NaCs$_{2}$SbCl$_{6}$ double perovskite (Fm$\bar{3}$m) | SCAN | cell volume 1233 Å³ | number of formula units Z 4
calcium vanadium technetium oxide (CaV$_{6}$Tc$_{4}$O$_{24}$) (R$\bar{3}$) | HSE06 hybrid DFT | volume of the conventional unit cell (hexagonal axes) 1603 Å³ | number of atoms in the cell 105
Tl$_{2}$I$_{3}$O$_{9}$ (P$\bar{1}$) | r2SCAN meta-GGA | volume of the conventional unit cell 492.8 Å³ | number of formula units Z 2
V5Pt (Cmmm) | r²SCAN+SOC | cell volume V 160.7 Å³ | number of atoms in the cell 12
Mg$_{5}$CdSSe$_{5}$ (P3m1) | r2SCAN meta-GGA | unit cell volume 312.5 Å³ | number of formula units Z 1
SnGe2SiO8 (C2/m) | rigid-ion Morse (force field) | unit-cell volume (24 atoms) 233.5 Å³
sodium cadmium phosphide (NaCdP) (P$\bar{6}$m2) | PET-OMat-S (machine-learned potential) | unit cell volume 75.92 Å³ | number of atoms in the cell 3
Al$_{2}$Mg$_{2}$Se$_{3}$Te$_{2}$ (P$\bar{3}$m1) | PET-OMAD-S+D3(BJ) (machine-learned potential) | unit cell volume (9 atoms) 220.0 Å³
ordered AgHg$_{0.5}$Zn$_{0.5}$F$_{3}$ (P2$_{1}$/c) | r2SCAN meta-GGA | cell volume V 278.4 Å³ | number of atoms in the cell 20 | volume per atom 13.92 Å³
ordered ZnIn$_{0.5}$Al$_{1.5}$O$_{4}$ (R$\bar{3}$m) | r2SCAN meta-GGA | unit cell volume (hexagonal axes) 430.2 Å³ | number of atoms in the cell 42
Mo$_{3}$Pb intermetallic (Pm$\bar{3}$n) | PET-OMat-S (machine-learned potential) | volume of the unit cell 138.3 Å³ | number of formula units Z 2
YV$_{2}$Ru$_{3}$ intermetallic (P4/mmm) | DFT (PBEsol) | unit-cell volume 90.47 Å³ | number of formula units Z 1
C-type Gd$_{2}$O$_{3}$ | DFT (PBEsol) | unit cell volume (80 atoms) 1234 Å³
lithium copper manganese oxide (Li$_{2}$CuMn$_{3}$O$_{8}$) (Cm) | r2SCAN meta-GGA | unit cell volume (28 atoms) 268.8 Å³
Li2SrBr4 (C2/m) | r²SCAN+rVV10 | cell volume V 416.6 Å³ | number of formula units Z 2
ZnPb$_{5}$S$_{3}$Se$_{3}$ (R3) | r2SCAN meta-GGA | cell volume (hexagonal axes) 1169 Å³ | number of atoms in the cell 36